First-principles data

1. 2H-LiNbS2: r²SCAN 298 K rms displacement ⟨u_c²⟩^(1/2) of lithium atoms 0.118 Å, rms vibrational amplitude of lithium in a direction perpendicular to c at 298 K 0.133 Å, 298 K rms displacement ⟨u_c²⟩^(1/2) of niobium atoms 0.062 Å, rms vibrational amplitude of niobium in a direction perpendicular to c at 298 K 0.058 Å, 298 K rms displacement ⟨u_c²⟩^(1/2) of sulfur atoms 0.071 Å, rms vibrational amplitude of sulfur in a direction perpendicular to c at 298 K 0.070 Å
2. Mg2Se3O8 (C2/c): r²SCAN RMS atomic displacement (Mg, a axis, 298 K) 0.099 Å, rms displacement of Mg along the b axis at 298 K 0.091 Å, 298 K rms displacement ⟨u_c²⟩^(1/2) of magnesium atoms 0.086 Å, RMS atomic displacement (Se, a axis, 298 K) 0.101 Å, rms displacement of Se along the b axis at 298 K 0.095 Å, 298 K rms displacement ⟨u_c²⟩^(1/2) of selenium atoms 0.100 Å
3. Li2PtO3 (No. 12): r²SCAN RMS atomic displacement (Li, a axis, 298 K) 0.139 Å, rms displacement of Li along the b axis at 298 K 0.131 Å, 298 K rms displacement ⟨u_c²⟩^(1/2) of lithium atoms 0.123 Å, RMS atomic displacement (Pt, a axis, 298 K) 0.055 Å, rms displacement of Pt along the b axis at 298 K 0.054 Å, 298 K rms displacement ⟨u_c²⟩^(1/2) of platinum atoms 0.060 Å
4. CuAl2Cr3S8 (No. 160): r²SCAN 298 K rms displacement ⟨u_c²⟩^(1/2) of sulfur atoms 0.076 Å, rms vibrational amplitude of sulfur in a direction perpendicular to c at 298 K 0.076 Å
5. Sr2Ca2As2O (I4/mmm): r2SCAN+rVV10 298 K rms displacement ⟨u_c²⟩^(1/2) of strontium atoms 0.089 Å, rms vibrational amplitude of strontium in a direction perpendicular to c at 298 K 0.103 Å, 298 K rms displacement ⟨u_c²⟩^(1/2) of calcium atoms 0.103 Å, rms vibrational amplitude of calcium in a direction perpendicular to c at 298 K 0.084 Å, 298 K rms displacement ⟨u_c²⟩^(1/2) of arsenic atoms 0.084 Å, rms vibrational amplitude of arsenic in a direction perpendicular to c at 298 K 0.089 Å
6. ZnAl2Te4 (No. 82): r2SCAN+rVV10 298 K rms displacement ⟨u_c²⟩^(1/2) of zinc atoms 0.125 Å, rms vibrational amplitude of zinc in a direction perpendicular to c at 298 K 0.122 Å, 298 K rms displacement ⟨u_c²⟩^(1/2) of aluminum atoms 0.107 Å, rms vibrational amplitude of aluminum in a direction perpendicular to c at 298 K 0.111 Å, 298 K rms displacement ⟨u_c²⟩^(1/2) of tellurium atoms 0.107 Å, rms vibrational amplitude of tellurium in a direction perpendicular to c at 298 K 0.108 Å
7. CaCu2O3 (Pmmn): r²SCAN RMS atomic displacement (Ca, a axis, 298 K) 0.089 Å, rms displacement of Ca along the b axis at 298 K 0.105 Å, 298 K rms displacement ⟨u_c²⟩^(1/2) of calcium atoms 0.100 Å, RMS atomic displacement (Cu, a axis, 298 K) 0.074 Å, rms displacement of Cu along the b axis at 298 K 0.088 Å, 298 K rms displacement ⟨u_c²⟩^(1/2) of copper atoms 0.109 Å
8. ScGaAl2O6 (No. 15): r²SCAN RMS atomic displacement (Al, a axis, 298 K) 0.061 Å, rms displacement of Al along the b axis at 298 K 0.065 Å, 298 K rms displacement ⟨u_c²⟩^(1/2) of aluminum atoms 0.059 Å, RMS atomic displacement (O, a axis, 298 K) 0.073 Å, rms displacement of O along the b axis at 298 K 0.073 Å, 298 K rms displacement ⟨u_c²⟩^(1/2) of oxygen atoms 0.067 Å
9. KBS2 (No. 167): r²SCAN 298 K rms displacement ⟨u_c²⟩^(1/2) of potassium atoms 0.186 Å, rms vibrational amplitude of potassium in a direction perpendicular to c at 298 K 0.181 Å, 298 K rms displacement ⟨u_c²⟩^(1/2) of boron atoms 0.182 Å, rms vibrational amplitude of boron in a direction perpendicular to c at 298 K 0.137 Å, 298 K rms displacement ⟨u_c²⟩^(1/2) of sulfur atoms 0.244 Å, rms vibrational amplitude of sulfur in a direction perpendicular to c at 298 K 0.140 Å
10. VPd2 (No. 71): r²SCAN RMS atomic displacement (V, a axis, 298 K) 0.077 Å, rms displacement of V along the b axis at 298 K 0.067 Å, 298 K rms displacement ⟨u_c²⟩^(1/2) of vanadium atoms 0.073 Å, RMS atomic displacement (Pd, a axis, 298 K) 0.068 Å, rms displacement of Pd along the b axis at 298 K 0.070 Å, 298 K rms displacement ⟨u_c²⟩^(1/2) of palladium atoms 0.067 Å
11. NiFe2(PO4)2 (No. 14): r2SCAN+U RMS atomic displacement (P, a axis, 298 K) 0.070 Å, rms displacement of P along the b axis at 298 K 0.064 Å, 298 K rms displacement ⟨u_c²⟩^(1/2) of phosphorus atoms 0.069 Å, RMS atomic displacement (O, a axis, 298 K) 0.089 Å, rms displacement of O along the b axis at 298 K 0.081 Å, 298 K rms displacement ⟨u_c²⟩^(1/2) of oxygen atoms 0.088 Å
12. YScO3 (No. 148): r²SCAN 298 K rms displacement ⟨u_c²⟩^(1/2) of yttrium atoms 0.070 Å, rms vibrational amplitude of yttrium in a direction perpendicular to c at 298 K 0.067 Å, 298 K rms displacement ⟨u_c²⟩^(1/2) of scandium atoms 0.068 Å, rms vibrational amplitude of scandium in a direction perpendicular to c at 298 K 0.063 Å, 298 K rms displacement ⟨u_c²⟩^(1/2) of oxygen atoms 0.081 Å, rms vibrational amplitude of oxygen in a direction perpendicular to c at 298 K 0.076 Å
13. YBiMg2O6 (No. 146): r²SCAN 298 K rms displacement ⟨u_c²⟩^(1/2) of yttrium atoms 0.073 Å, rms vibrational amplitude of yttrium in a direction perpendicular to c at 298 K 0.068 Å, 298 K rms displacement ⟨u_c²⟩^(1/2) of bismuth atoms 0.060 Å, rms vibrational amplitude of bismuth in a direction perpendicular to c at 298 K 0.056 Å, 298 K rms displacement ⟨u_c²⟩^(1/2) of magnesium atoms 0.080 Å, rms vibrational amplitude of magnesium in a direction perpendicular to c at 298 K 0.073 Å
14. TlScTe2 (R-3m): r2SCAN+rVV10 298 K rms displacement ⟨u_c²⟩^(1/2) of thallium atoms 0.143 Å, rms vibrational amplitude of thallium in a direction perpendicular to c at 298 K 0.154 Å, 298 K rms displacement ⟨u_c²⟩^(1/2) of scandium atoms 0.114 Å, rms vibrational amplitude of scandium in a direction perpendicular to c at 298 K 0.099 Å, 298 K rms displacement ⟨u_c²⟩^(1/2) of tellurium atoms 0.107 Å, rms vibrational amplitude of tellurium in a direction perpendicular to c at 298 K 0.098 Å
15. MnRh2Te2Se2 (No. 12): r²SCAN RMS atomic displacement (Te, a axis, 298 K) 0.091 Å, rms displacement of Te along the b axis at 298 K 0.080 Å, 298 K rms displacement ⟨u_c²⟩^(1/2) of tellurium atoms 0.080 Å, RMS atomic displacement (Se, a axis, 298 K) 0.090 Å, rms displacement of Se along the b axis at 298 K 0.083 Å, 298 K rms displacement ⟨u_c²⟩^(1/2) of selenium atoms 0.083 Å
16. MgFeCr4O8 (No. 8): r2SCAN+U RMS atomic displacement (Cr, a axis, 298 K) 0.058 Å, rms displacement of Cr along the b axis at 298 K 0.058 Å, 298 K rms displacement ⟨u_c²⟩^(1/2) of chromium atoms 0.058 Å, RMS atomic displacement (O, a axis, 298 K) 0.067 Å, rms displacement of O along the b axis at 298 K 0.069 Å, 298 K rms displacement ⟨u_c²⟩^(1/2) of oxygen atoms 0.068 Å
17. ZnBeS2 (No. 8): r²SCAN RMS atomic displacement (S, a axis, 298 K) 0.080 Å, rms displacement of S along the b axis at 298 K 0.080 Å, 298 K rms displacement ⟨u_c²⟩^(1/2) of sulfur atoms 0.079 Å
18. MgCdSi2As4 (I-4): r²SCAN 298 K rms displacement ⟨u_c²⟩^(1/2) of arsenic atoms 0.100 Å, rms vibrational amplitude of arsenic in a direction perpendicular to c at 298 K 0.092 Å
19. Sr2ZnAs2 (No. 72): r2SCAN+rVV10 RMS atomic displacement (As, a axis, 298 K) 0.102 Å, rms displacement of As along the b axis at 298 K 0.096 Å, 298 K rms displacement ⟨u_c²⟩^(1/2) of arsenic atoms 0.092 Å
20. Ba2ErCu3O6 (No. 123): r²SCAN 298 K rms displacement ⟨u_c²⟩^(1/2) of oxygen atoms 0.108 Å, rms vibrational amplitude of oxygen in a direction perpendicular to c at 298 K 0.088 Å
21. Cu3PS4 (Pmn21): r²SCAN RMS atomic displacement (Cu, a axis, 298 K) 0.120 Å, rms displacement of Cu along the b axis at 298 K 0.116 Å, 298 K rms displacement ⟨u_c²⟩^(1/2) of copper atoms 0.107 Å, RMS atomic displacement (P, a axis, 298 K) 0.079 Å, rms displacement of P along the b axis at 298 K 0.078 Å, 298 K rms displacement ⟨u_c²⟩^(1/2) of phosphorus atoms 0.075 Å
22. Bi8Te9 (R-3m): r2SCAN+rVV10 298 K rms displacement ⟨u_c²⟩^(1/2) of bismuth atoms 0.137 Å, rms vibrational amplitude of bismuth in a direction perpendicular to c at 298 K 0.114 Å, 298 K rms displacement ⟨u_c²⟩^(1/2) of tellurium atoms 0.116 Å, rms vibrational amplitude of tellurium in a direction perpendicular to c at 298 K 0.104 Å
23. Te2SO7 (No. 31): r2SCAN+rVV10 RMS atomic displacement (Te, a axis, 298 K) 0.082 Å, rms displacement of Te along the b axis at 298 K 0.089 Å, 298 K rms displacement ⟨u_c²⟩^(1/2) of tellurium atoms 0.091 Å, RMS atomic displacement (S, a axis, 298 K) 0.096 Å, rms displacement of S along the b axis at 298 K 0.096 Å, 298 K rms displacement ⟨u_c²⟩^(1/2) of sulfur atoms 0.093 Å
24. K2Mg(CO3)2 (No. 166): r²SCAN 298 K rms displacement ⟨u_c²⟩^(1/2) of oxygen atoms 0.143 Å, rms vibrational amplitude of oxygen in a direction perpendicular to c at 298 K 0.096 Å
25. NiCo5O12 (P-1): r2SCAN+U+rVV10 RMS atomic displacement (Ni, a axis, 298 K) 0.052 Å, rms displacement of Ni along the b axis at 298 K 0.052 Å, 298 K rms displacement ⟨u_c²⟩^(1/2) of nickel atoms 0.081 Å, RMS atomic displacement (Co, a axis, 298 K) 0.055 Å, rms displacement of Co along the b axis at 298 K 0.055 Å, 298 K rms displacement ⟨u_c²⟩^(1/2) of cobalt atoms 0.087 Å
26. Sr4RhNbO8 (No. 65): r²SCAN RMS atomic displacement (Nb, a axis, 298 K) 0.051 Å, rms displacement of Nb along the b axis at 298 K 0.065 Å, 298 K rms displacement ⟨u_c²⟩^(1/2) of niobium atoms 0.051 Å, RMS atomic displacement (O, a axis, 298 K) 0.096 Å, rms displacement of O along the b axis at 298 K 0.087 Å, 298 K rms displacement ⟨u_c²⟩^(1/2) of oxygen atoms 0.095 Å
27. CsFeI3 (No. 15): r2SCAN+U+rVV10 RMS atomic displacement (I, a axis, 298 K) 0.153 Å, rms displacement of I along the b axis at 298 K 0.157 Å, 298 K rms displacement ⟨u_c²⟩^(1/2) of iodine atoms 0.173 Å
28. MnGa (No. 166): r²SCAN 298 K rms displacement ⟨u_c²⟩^(1/2) of manganese atoms 0.078 Å, rms vibrational amplitude of manganese in a direction perpendicular to c at 298 K 0.079 Å, 298 K rms displacement ⟨u_c²⟩^(1/2) of gallium atoms 0.099 Å, rms vibrational amplitude of gallium in a direction perpendicular to c at 298 K 0.099 Å
29. TiCuGe (No. 62): r²SCAN RMS atomic displacement (Ge, a axis, 298 K) 0.075 Å, rms displacement of Ge along the b axis at 298 K 0.068 Å, 298 K rms displacement ⟨u_c²⟩^(1/2) of germanium atoms 0.078 Å
30. BaLu2Te4 (No. 62): r2SCAN+rVV10 RMS atomic displacement (Ba, a axis, 298 K) 0.111 Å, rms displacement of Ba along the b axis at 298 K 0.098 Å, 298 K rms displacement ⟨u_c²⟩^(1/2) of barium atoms 0.111 Å, RMS atomic displacement (Lu, a axis, 298 K) 0.103 Å, rms displacement of Lu along the b axis at 298 K 0.097 Å, 298 K rms displacement ⟨u_c²⟩^(1/2) of lutetium atoms 0.098 Å
31. KCd(CO3)F (No. 188): r²SCAN 298 K rms displacement ⟨u_c²⟩^(1/2) of oxygen atoms 0.173 Å, rms vibrational amplitude of oxygen in a direction perpendicular to c at 298 K 0.114 Å, 298 K rms displacement ⟨u_c²⟩^(1/2) of fluorine atoms 0.093 Å, rms vibrational amplitude of fluorine in a direction perpendicular to c at 298 K 0.239 Å
32. Tl2Mn(H2P2O7)2·2H2O (No. 2): r2SCAN+U RMS atomic displacement (O, a axis, 298 K) 0.146 Å, rms displacement of O along the b axis at 298 K 0.167 Å, 298 K rms displacement ⟨u_c²⟩^(1/2) of oxygen atoms 0.142 Å